Computed values

Q: What does r²SCAN give for CuPtTeO₆ in No. 15?
A: The vibrational entropy S_vib at T = 50 K is 10.8 J/(mol K), the vibrational entropy S_vib at T = 100 K is 38.7 J/(mol K), the vibrational entropy S_vib at T = 200 K is 102.6 J/(mol K), the vibrational entropy S_vib at T = 298 K is 160.2 J/(mol K), the vibrational entropy S_vib at T = 600 K is 290.7 J/(mol K) and the vibrational entropy S_vib at T = 1000 K is 399.6 J/(mol K).

Q: What does harmonic phonons in HSE06 (as a correction to r²SCAN's) give for Li₅YS₄ in No. 10 (element: Li)?
A: The upper-to-lower edge frequency ratio of the lowest phonon band gap (HSE06, 1 if no gap) is 1, the vibrational zero-point energy (ZPE) with the HSE06 hybrid functional is 47.9 meV atom⁻¹, the vibrational entropy at 298 K (HSE06) is 243 J/(mol K), the heat capacity at 298 K in the harmonic approximation (HSE06) is 216 J/(mol K), the mean vibration frequency ⟨ω⟩ of lithium atoms at the HSE06 level is 313 1/cm and the Li mean force constant ⟨F⟩ from HSE06 is 45.2 N/m.

Task: estimate the r²SCAN result for Zr₄Co₃Rh in No. 6.
Answer: energy above the convex hull 104 meV atom⁻¹, cohesion energy 5.65 eV atom⁻¹, total DOS at the Fermi energy 0.54 per eV per atom, γ_bare 10.24 mJ/(mol K²) and ρ 8.00 g cm⁻³

Q: What does r²SCAN+rVV10 give for Al₂BiAs in No. 122?
A: The heat capacity at 50 K and constant volume is 29.6 J/(mol K), the heat capacity at 100 K and constant volume is 54.0 J/(mol K), the heat capacity at 200 K and constant volume is 80.8 J/(mol K), the heat capacity at 298 K and constant volume is 90.4 J/(mol K), the heat capacity at 600 K and constant volume is 97.2 J/(mol K) and the heat capacity at 1000 K and constant volume is 98.8 J/(mol K).

Q: What does r²SCAN give for Sr2AgAu4Si3 in P-4m2?
A: The energy above the convex hull is 50 meV atom⁻¹, the cohesion energy is 3.90 eV atom⁻¹, the total DOS at the Fermi energy is 0.32 per eV per atom, the γ_bare is 7.6 mJ/(mol K²), the ρ is 9.28 g cm⁻³ and the SOC-corrected formation energy is -0.500 eV atom⁻¹.

Task: estimate the PBEsol+DMFT result for Mg₄NiPtS₈ in No. 12 (-1.6% uniaxial deformation along [100]).
Answer: electronic heat capacity coefficient 8.83 mJ/(mol K²)

Task: estimate the r²SCAN result for Zr₆P₅ in No. 12.
Answer: energy above the convex hull 63 meV atom⁻¹, cohesion energy 6.06 eV atom⁻¹, total DOS at the Fermi energy 0.48 per eV per atom, γ_bare 12.5 mJ/(mol K²) and ρ 5.38 g cm⁻³

Q: What does PBEsol+DMFT give for HfNbC in No. 31?
A: The electronic heat capacity coefficient is 2.844 mJ/(mol K²).

Task: estimate the r²SCAN result for La₃PtSi₃ in No. 12.
Answer: energy above the convex hull 21 meV atom⁻¹, cohesion energy 5.48 eV atom⁻¹, total DOS at the Fermi energy 0.40 per eV per atom, γ_bare 6.58 mJ/(mol K²), ρ 6.78 g cm⁻³ and SOC-corrected formation energy -0.982 eV atom⁻¹

Q: What does PBEsol+DMFT give for Cr3S4-type tricobalt tetraselenide (Co3Se4)?
A: The electronic heat capacity coefficient is 25.130 mJ/(mol K²).

Q: What does PBEsol+DMFT give for RhAg in No. 221?
A: The electronic heat capacity coefficient is 16.570 mJ/(mol K²).

Task: estimate the r²SCAN result for Rb2Tl2PdO6 in C2/m.
Answer: heat capacity at 50 K and constant volume 65 J/(mol K), heat capacity at 100 K and constant volume 119 J/(mol K), heat capacity at 200 K and constant volume 195 J/(mol K), heat capacity at 298 K and constant volume 230 J/(mol K), heat capacity at 600 K and constant volume 262 J/(mol K) and heat capacity at 1000 K and constant volume 270 J/(mol K)